Computed values

We ran PBEsol on NiPtIr₄ (space group Pm) and found that its cell volume V is 165.0 Å³ and its number of formula units Z is 2.
We ran PBEsol+D3(BJ) on Ca₂SrBaI₈ (space group Immm) and found that its volume of the unit cell is 1055 Å³ and its number of formula units Z is 2.